Within PBEsol, harmonic, LaAu₂Si₂ in I4/mmm (element: Au) is found to have a lowest zone-centre optic phonon wavenumber calculated with PBEsol (negative when imaginary) of 64 cm⁻¹, a PBEsol maximum zone-center phonon frequency without the nonanalytic term of 417 cm⁻¹, a min ωph(q) over cell-doubling q (PBEsol, < 0 if imaginary) of 52 cm⁻¹, a largest imaginary phonon frequency from PBEsol (shown as negative, 0 if none) of 0 cm⁻¹, a maximum phonon frequency (PBEsol) of 417 cm⁻¹ and a ⟨ωph⟩ from PBEsol of 162 cm⁻¹.
Within DFT-PBE, Ba3CdS4 in I-43m is found to have a density ρ of 4.92 g cm⁻³, an energy above the lowest-energy combination of other phases of 139 meV/atom and an E_coh per atom of 3.96 eV per atom.
Within DFT-r2SCAN, ZrV₂O₇ in P2₁/c is found to have a formation energy from the elements of -2.89 eV per atom.
Within AMSET (r²SCAN's bands fitted to HSE06's, with spin-orbit coupling), sulvanite Cu₃NbS₄ (temperature: 600, bands: hse06, carriers: electrons, doping: 21) is found to have an AMSET-calculated thermoelectric power at 600 K with 10²¹ conduction electrons/cm³ of -125 μV K⁻¹, an AMSET-calculated power factor (PF) at 600 K, maximised over electron concentration of 44.6 μW/(cm K²) and a peak n-type ZT at 600 K with an assumed lattice thermal conductivity of 1.50.
Within r²SCAN+U, VOBr2 in Ama2 (remark: the magnetic order is undecided) is found to have a maximum local moment m_max of 0.77 μ_B, a magnetic polarization J of 0.13 T and an energetic preference for ferromagnetism over the lowest-lying alternative ordering of 0.1 meV per magnetic atom.
Na2Te4O11 in Imm2 was studied in DFT-r2SCAN, where its total magnetic moment per atom equals 0.00 μB per atom.
Within DFT-PBEsol, HfNbN2 in P-6m2 is found to have a bulk resistivity at room temperature of 23.9 micro-ohm cm.
Li2Mn3O2F4 in C2 was studied in r²SCAN+U (remark: the magnetic order is undecided), where its total magnetic moment per atom equals 0.45 μB per atom.
Ag₂MgGeS₄ in I4̄2m was studied in DD-RSH-CAM with spin-orbit coupling, where its calculated band gap Eg equals 2.60 eV.
SrZrZn₆Ge₃ in P6̄ was studied in PET-MAD-S 1.6 (machine-learned potential), where its volume equals 17.9 Å³ per atom.
Within B3LYP, Mg₂Zn₂SeTe₃ in Pm (+3% biaxial (001) strain at constant perpendicular cell length) is found to have a calculated min. direct gap of 1.973 eV.
Li6NiZn2Si3 in Cc was studied in DFT-r2SCAN, where its volume equals 12.7 Å³ per atom.